{"compound": "KNbO3/BiInO3 heterojunction, pseudomorphic on KNbO3(001)", "method": "a dielectric-dependent hybrid + SOC", "valence band offset E_v(KNbO3) − E_v(BiInO3) [eV]": -0.685, "calculated energy gap of KNbO3 [eV]": 2.889, "calculated energy gap of BiInO3 [eV]": 3.567}
{"compound": "K0.5Ag0.5Nb0.5Sb0.5O3/SrTiO3 heterojunction, pseudomorphic on KTaO3(001)", "method": "a dielectric-dependent hybrid + SOC", "valence band offset E_v(K0.5Ag0.5Nb0.5Sb0.5O3) − E_v(SrTiO3) [eV]": -0.312, "calculated energy gap of K0.5Ag0.5Nb0.5Sb0.5O3 [eV]": 4.156, "calculated energy gap of SrTiO3 [eV]": 3.371}
{"compound": "Al0.5Ga0.5As0.3125P0.6875/In0.3125Al0.5Ga0.1875P heterojunction, pseudomorphic on GaAs(001)", "method": "HSE06 + SOC", "valence band offset E_v(Al0.5Ga0.5As0.3125P0.6875) − E_v(In0.3125Al0.5Ga0.1875P) [eV]": 0.222, "calculated energy gap of Al0.5Ga0.5As0.3125P0.6875 [eV]": 1.825, "calculated energy gap of In0.3125Al0.5Ga0.1875P [eV]": 2.069}
{"compound": "β-In0.5Al1.5O3/β-AlGaO3 heterojunction, pseudomorphic on β-Ga2O3(001)", "method": "a dielectric-dependent hybrid + SOC", "remark": "this method failed a lab check: barrier for holes", "valence band offset E_v(β-In0.5Al1.5O3) − E_v(β-AlGaO3) [eV]": -0.143}
{"compound": "GaN/In0.0625Al0.4375Ga0.5N heterojunction, pseudomorphic on GaN(10−10)", "method": "HSE06 + SOC", "remark": "this method failed a lab check: barrier for holes", "valence band offset E_v(GaN) − E_v(In0.0625Al0.4375Ga0.5N) [eV]": 0.239}
{"compound": "GaSb0.8125P0.1875/CdSe0.5625S0.4375 heterojunction, pseudomorphic on CdSe0.5625S0.4375(110)", "method": "HSE06 + SOC", "valence band offset E_v(GaSb0.8125P0.1875) − E_v(CdSe0.5625S0.4375) [eV]": 1.571, "calculated energy gap of GaSb0.8125P0.1875 [eV]": 0.658, "calculated energy gap of CdSe0.5625S0.4375 [eV]": 1.639}
{"compound": "KTa0.25Sb0.75O3/YScO3 on YScO3(001)", "method": "a dielectric-dependent hybrid + SOC", "valence band offset E_v(KTa0.25Sb0.75O3) − E_v(YScO3) [eV]": -0.675, "calculated energy gap of KTa0.25Sb0.75O3 [eV]": 3.349, "calculated energy gap of YScO3 [eV]": 6.718}
{"compound": "BiY0.75In0.25O3/Pb0.5Sr0.5ZrO3 heterojunction, pseudomorphic on Pb0.5Sr0.5ZrO3(001)", "method": "a dielectric-dependent hybrid + SOC", "valence band offset E_v(BiY0.75In0.25O3) − E_v(Pb0.5Sr0.5ZrO3) [eV]": 0.017, "calculated energy gap of BiY0.75In0.25O3 [eV]": 3.642, "calculated energy gap of Pb0.5Sr0.5ZrO3 [eV]": 4.310}
{"compound": "AlN/GaN on Al0.6875Ga0.3125N(0001)", "method": "HSE06 + SOC", "remark": "this method failed a lab check: barrier for holes", "valence band offset E_v(AlN) − E_v(GaN) [eV]": -0.771, "measured": "the interface of AlN with GaN (hexagonal): valence band offset = 0.8 eV (GaN's edge is the higher, thin GaN film grown on AlN, photoemission)"}
{"compound": "SrTi0.75Zr0.25O3/LaY0.25Al0.75O3 heterojunction, pseudomorphic on SrTiO3(001)", "method": "a dielectric-dependent hybrid + SOC", "valence band offset E_v(SrTi0.75Zr0.25O3) − E_v(LaY0.25Al0.75O3) [eV]": -0.073, "calculated energy gap of SrTi0.75Zr0.25O3 [eV]": 3.737, "calculated energy gap of LaY0.25Al0.75O3 [eV]": 6.404}
{"compound": "PbTiO3/CaSnO3 heterojunction, pseudomorphic on LaAl0.5Ga0.5O3(001)", "method": "a dielectric-dependent hybrid + SOC", "valence band offset E_v(PbTiO3) − E_v(CaSnO3) [eV]": 2.10, "calculated energy gap of PbTiO3 [eV]": 2.24, "calculated energy gap of CaSnO3 [eV]": 5.40}
{"compound": "β-Al1.25In0.25Ga0.5O3/β-Al0.75In0.5Ga0.75O3 on β-Ga2O3(010)", "method": "a dielectric-dependent hybrid + SOC", "remark": "this method failed a lab check: barrier for holes", "valence band offset E_v(β-Al1.25In0.25Ga0.5O3) − E_v(β-Al0.75In0.5Ga0.75O3) [eV]": -0.170}
{"compound": "Ga0.375Al0.625As/In0.1875Al0.8125As0.4375P0.5625 heterojunction, pseudomorphic on GaAs(001)", "method": "HSE06 + SOC", "valence band offset E_v(Ga0.375Al0.625As) − E_v(In0.1875Al0.8125As0.4375P0.5625) [eV]": 0.358, "calculated energy gap of Ga0.375Al0.625As [eV]": 1.955, "calculated energy gap of In0.1875Al0.8125As0.4375P0.5625 [eV]": 2.006}
{"compound": "MgTe0.375S0.625/AlSb0.5P0.5 heterojunction, pseudomorphic on InP(110)", "method": "HSE06 + SOC", "valence band offset E_v(MgTe0.375S0.625) − E_v(AlSb0.5P0.5) [eV]": -1.148, "calculated energy gap of MgTe0.375S0.625 [eV]": 2.818, "calculated energy gap of AlSb0.5P0.5 [eV]": 1.453}
{"compound": "Pb0.5Sr0.5GeO3/SrTiO3 heterojunction, pseudomorphic on Pb0.5Sr0.5GeO3(001)", "method": "a dielectric-dependent hybrid + SOC", "valence band offset E_v(Pb0.5Sr0.5GeO3) − E_v(SrTiO3) [eV]": 0.741, "calculated energy gap of Pb0.5Sr0.5GeO3 [eV]": 1.280, "calculated energy gap of SrTiO3 [eV]": 3.647}
{"compound": "In0.5625Ga0.4375P0.375Sb0.625/GaSb on GaSb(001)", "method": "HSE06 + SOC", "valence band offset E_v(In0.5625Ga0.4375P0.375Sb0.625) − E_v(GaSb) [eV]": -0.236, "calculated energy gap of GaSb [eV]": 0.589}
{"compound": "BaSn0.5Zr0.5O3/BiYO3 heterojunction, pseudomorphic on BaZr0.75Hf0.25O3(001)", "method": "a dielectric-dependent hybrid + SOC", "valence band offset E_v(BaSn0.5Zr0.5O3) − E_v(BiYO3) [eV]": -1.289, "calculated energy gap of BaSn0.5Zr0.5O3 [eV]": 6.298, "calculated energy gap of BiYO3 [eV]": 3.630}
{"compound": "β-Al0.25In0.25Ga1.5O3/β-Al0.5In0.25Ga1.25O3 heterojunction, pseudomorphic on β-Al0.5In0.25Ga1.25O3(−201)", "method": "a dielectric-dependent hybrid + SOC", "remark": "this method failed a lab check: barrier for holes", "valence band offset E_v(β-Al0.25In0.25Ga1.5O3) − E_v(β-Al0.5In0.25Ga1.25O3) [eV]": -0.047}
{"compound": "NaSb0.75Ta0.25O3/YGaO3 heterojunction, pseudomorphic on SrTiO3(001)", "method": "a dielectric-dependent hybrid + SOC", "valence band offset E_v(NaSb0.75Ta0.25O3) − E_v(YGaO3) [eV]": -0.693, "calculated energy gap of NaSb0.75Ta0.25O3 [eV]": 4.321, "calculated energy gap of YGaO3 [eV]": 5.972}
{"compound": "Ga0.1875Al0.8125N/In0.125Al0.5625Ga0.3125N heterojunction, pseudomorphic on GaN(0001)", "method": "HSE06 + SOC", "remark": "this method failed a lab check: barrier for holes", "valence band offset E_v(Ga0.1875Al0.8125N) − E_v(In0.125Al0.5625Ga0.3125N) [eV]": -0.124}
{"compound": "CdS0.8125Te0.1875/AlAs0.625Sb0.375 on InP(110)", "method": "HSE06 + SOC", "valence band offset E_v(CdS0.8125Te0.1875) − E_v(AlAs0.625Sb0.375) [eV]": -0.877, "calculated energy gap of CdS0.8125Te0.1875 [eV]": 1.502, "calculated energy gap of AlAs0.625Sb0.375 [eV]": 1.568}
{"compound": "Hg0.0625Zn0.6875Cd0.25Se/Ga0.0625Al0.9375As heterojunction, pseudomorphic on Ga0.0625Al0.9375As(110)", "method": "HSE06 + SOC", "valence band offset E_v(Hg0.0625Zn0.6875Cd0.25Se) − E_v(Ga0.0625Al0.9375As) [eV]": -0.307, "calculated energy gap of Hg0.0625Zn0.6875Cd0.25Se [eV]": 1.76, "calculated energy gap of Ga0.0625Al0.9375As [eV]": 1.99}
{"compound": "Al0.4375Ga0.5625As0.4375P0.5625/In0.1875Al0.8125As0.4375P0.5625 on GaAs(001)", "method": "HSE06 + SOC", "valence band offset E_v(Al0.4375Ga0.5625As0.4375P0.5625) − E_v(In0.1875Al0.8125As0.4375P0.5625) [eV]": 0.294, "calculated energy gap of Al0.4375Ga0.5625As0.4375P0.5625 [eV]": 1.841, "calculated energy gap of In0.1875Al0.8125As0.4375P0.5625 [eV]": 2.006}
{"compound": "Zn0.5625Cd0.4375S0.75Te0.25/Ge heterojunction, pseudomorphic on GaAs(110)", "method": "HSE06 + SOC", "valence band offset E_v(Zn0.5625Cd0.4375S0.75Te0.25) − E_v(Ge) [eV]": -1.225, "calculated energy gap of Zn0.5625Cd0.4375S0.75Te0.25 [eV]": 1.769, "calculated energy gap of Ge [eV]": 0.711}